DFT (r2SCAN) gives tetragonal Fe4Ni4Rh5 (I4/m) a convex hull distance ΔE_hull of 79 meV atom⁻¹, a cohesive energy (E_coh) of 5.04 eV/atom, a DOS(E_F) of 0.63 per eV per atom, a band value of the electronic specific heat coefficient of 19.2 mJ/(mol K²) and a ρ_calc of 9.91 g cm⁻³.
DFT (r2SCAN) predicts that La2Ni4Zn5 (Fmmm) has a convex hull distance ΔE_hull of 51 meV atom⁻¹, a cohesive energy (E_coh) of 3.40 eV/atom, a DOS(E_F) of 0.51 per eV per atom, a band value of the electronic specific heat coefficient of 13.1 mJ/(mol K²) and a ρ_calc of 7.56 g cm⁻³.
DFT (r2SCAN) gives tetragonal BaZn2GaAl (I-4m2) a convex hull distance ΔE_hull of 51 meV atom⁻¹, a cohesive energy (E_coh) of 2.60 eV/atom, a DOS(E_F) of 0.40 per eV per atom, a band value of the electronic specific heat coefficient of 4.75 mJ/(mol K²) and a ρ_calc of 5.49 g cm⁻³.
DFT (r2SCAN) gives trigonal Sc4Ni2Cu3 (P-3m1) a convex hull distance ΔE_hull of 66 meV atom⁻¹, a cohesive energy (E_coh) of 4.41 eV/atom, a DOS(E_F) of 0.63 per eV per atom, a band value of the electronic specific heat coefficient of 13.41 mJ/(mol K²) and a ρ_calc of 5.70 g cm⁻³.
DFT (r2SCAN) predicts that Sc4NiGa (P21/m) has a convex hull distance ΔE_hull of 77 meV atom⁻¹, a cohesive energy (E_coh) of 4.32 eV/atom, a DOS(E_F) of 0.77 per eV per atom, a band value of the electronic specific heat coefficient of 10.86 mJ/(mol K²) and a ρ_calc of 4.35 g cm⁻³.
DFT (r2SCAN) predicts that trigonal Sc3HfAl8 (P3m1) has a convex hull distance ΔE_hull of 12 meV atom⁻¹, a cohesive energy (E_coh) of 4.45 eV/atom, a DOS(E_F) of 0.47 per eV per atom, a band value of the electronic specific heat coefficient of 13.2 mJ/(mol K²), a ρ_calc of 4.14 g cm⁻³ and a ΔE_f with SOC of -0.514 eV/atom.
DFT (r2SCAN) predicts that monoclinic Sc2Mn2C3 (C2/m) has a convex hull distance ΔE_hull of 37 meV atom⁻¹, a cohesive energy (E_coh) of 5.74 eV/atom, a DOS(E_F) of 0.34 per eV per atom, a band value of the electronic specific heat coefficient of 5.60 mJ/(mol K²) and a ρ_calc of 4.76 g cm⁻³.
Measurements on CePtSi (I41md) find a Sommerfeld coefficient of 801 mJ/(mol K²) (heavy-fermion low-temperature C/T). DFT (r2SCAN) gives tetragonal CePtSi (I41md) a convex hull distance ΔE_hull of 0.0 meV atom⁻¹, a cohesive energy (E_coh) of 5.98 eV/atom, a DOS(E_F) of 1.01 per eV per atom, a band value of the electronic specific heat coefficient of 7.14 mJ/(mol K²), a ρ_calc of 9.41 g cm⁻³ and a ΔE_f with SOC of -1.203 eV/atom.
r²SCAN+rVV10 predicts that monoclinic TlCrGeTe3 (P21/m) has a convex hull distance ΔE_hull of 29 meV atom⁻¹, a cohesive energy (E_coh) of 3.24 eV/atom, a DOS(E_F) of 0.05 per eV per atom, a band value of the electronic specific heat coefficient of 0.72 mJ/(mol K²), a ρ_calc of 6.71 g cm⁻³ and a ΔE_f with SOC of -0.269 eV/atom.
DFT (r2SCAN) predicts that tetragonal CaAgZnGe2 (I-4m2) has a convex hull distance ΔE_hull of 7 meV atom⁻¹, a cohesive energy (E_coh) of 3.20 eV/atom, a DOS(E_F) of 0.19 per eV per atom, a band value of the electronic specific heat coefficient of 2.25 mJ/(mol K²) and a ρ_calc of 6.03 g cm⁻³.
DFT (r2SCAN) predicts that La2Pd4AsP3 (P-4m2) has a convex hull distance ΔE_hull of 45 meV atom⁻¹, a cohesive energy (E_coh) of 4.77 eV/atom, a DOS(E_F) of 0.29 per eV per atom, a band value of the electronic specific heat coefficient of 6.9 mJ/(mol K²) and a ρ_calc of 7.85 g cm⁻³.
DFT (r2SCAN) gives CuCdCr4Se8 (F-43m) a convex hull distance ΔE_hull of 18 meV atom⁻¹, a cohesive energy (E_coh) of 3.55 eV/atom, a DOS(E_F) of 0.34 per eV per atom, a band value of the electronic specific heat coefficient of 11.2 mJ/(mol K²) and a ρ_calc of 5.66 g cm⁻³.
DFT (r2SCAN) gives tetragonal LaY2AlO (P4/mmm) a convex hull distance ΔE_hull of 58 meV atom⁻¹, a cohesive energy (E_coh) of 5.16 eV/atom, a DOS(E_F) of 0.60 per eV per atom, a band value of the electronic specific heat coefficient of 7.10 mJ/(mol K²) and a ρ_calc of 5.27 g cm⁻³.
DFT (r2SCAN) gives tetragonal Ta6MnRu (I4/mmm) a convex hull distance ΔE_hull of 43 meV atom⁻¹, a cohesive energy (E_coh) of 7.32 eV/atom, a DOS(E_F) of 0.49 per eV per atom, a band value of the electronic specific heat coefficient of 9.20 mJ/(mol K²), a ρ_calc of 15.63 g cm⁻³ and a ΔE_f with SOC of -0.172 eV/atom.
DFT (r2SCAN) predicts that tetragonal CaY3Zn4 (P4/mmm) has a convex hull distance ΔE_hull of 10 meV atom⁻¹, a cohesive energy (E_coh) of 2.89 eV/atom, a DOS(E_F) of 0.58 per eV per atom, a band value of the electronic specific heat coefficient of 10.88 mJ/(mol K²) and a ρ_calc of 5.14 g cm⁻³.
DFT (r2SCAN) gives orthorhombic Ca3RhAs2 (Pnma) a convex hull distance ΔE_hull of 59 meV atom⁻¹, a cohesive energy (E_coh) of 4.03 eV/atom, a DOS(E_F) of 0.32 per eV per atom, a band value of the electronic specific heat coefficient of 4.56 mJ/(mol K²) and a ρ_calc of 4.33 g cm⁻³.
DFT (r2SCAN) gives orthorhombic Y2MgCo2 (Immm) a convex hull distance ΔE_hull of 66 meV atom⁻¹, a cohesive energy (E_coh) of 3.94 eV/atom, a DOS(E_F) of 0.55 per eV per atom, a band value of the electronic specific heat coefficient of 6.50 mJ/(mol K²) and a ρ_calc of 5.26 g cm⁻³.
DFT (r2SCAN) predicts that orthorhombic Sr2MgAg2Zn (Ibam) has a convex hull distance ΔE_hull of 48 meV atom⁻¹, a cohesive energy (E_coh) of 2.29 eV/atom, a DOS(E_F) of 0.62 per eV per atom, a band value of the electronic specific heat coefficient of 8.70 mJ/(mol K²) and a ρ_calc of 4.91 g cm⁻³.
DFT (r2SCAN) gives tetragonal Hf3Ru2Zn (P4/mmm) a convex hull distance ΔE_hull of 13 meV atom⁻¹, a cohesive energy (E_coh) of 6.17 eV/atom, a DOS(E_F) of 0.14 per eV per atom, a band value of the electronic specific heat coefficient of 1.98 mJ/(mol K²), a ρ_calc of 12.97 g cm⁻³ and a ΔE_f with SOC of -0.653 eV/atom.
DFT (r2SCAN) gives hexagonal YCuAu (P-6m2) a convex hull distance ΔE_hull of 53 meV atom⁻¹, a cohesive energy (E_coh) of 4.41 eV/atom, a DOS(E_F) of 0.52 per eV per atom, a band value of the electronic specific heat coefficient of 3.63 mJ/(mol K²), a ρ_calc of 9.68 g cm⁻³ and a ΔE_f with SOC of -0.622 eV/atom.
DFT (r2SCAN) gives orthorhombic TbCoSn (Pnma) a convex hull distance ΔE_hull of 64 meV atom⁻¹, a DOS(E_F) of 0.51 per eV per atom, a band value of the electronic specific heat coefficient of 3.57 mJ/(mol K²), a ρ_calc of 8.82 g cm⁻³, a μ_net without 4f moments of 0.00 μB per formula unit and a ΔE_f with SOC of -0.509 eV/atom.
DFT (r2SCAN) gives hexagonal ZrPtZn (P-62m) a convex hull distance ΔE_hull of 12 meV atom⁻¹, a cohesive energy (E_coh) of 5.18 eV/atom, a DOS(E_F) of 0.54 per eV per atom, a band value of the electronic specific heat coefficient of 3.84 mJ/(mol K²), a ρ_calc of 11.2 g cm⁻³ and a ΔE_f with SOC of -0.899 eV/atom.
DFT (r2SCAN) predicts that rhombohedral BaCa2Al9 (R-3m) has a convex hull distance ΔE_hull of 41 meV atom⁻¹, a cohesive energy (E_coh) of 3.47 eV/atom, a DOS(E_F) of 0.46 per eV per atom, a band value of the electronic specific heat coefficient of 13.0 mJ/(mol K²) and a ρ_calc of 2.98 g cm⁻³.
DFT (r2SCAN) predicts that tetragonal Sc4Ir3Pd (P4/mmm) has a convex hull distance ΔE_hull of 5 meV atom⁻¹, a cohesive energy (E_coh) of 6.27 eV/atom, a DOS(E_F) of 0.30 per eV per atom, a band value of the electronic specific heat coefficient of 5.60 mJ/(mol K²), a ρ_calc of 10.6 g cm⁻³ and a ΔE_f with SOC of -1.060 eV/atom.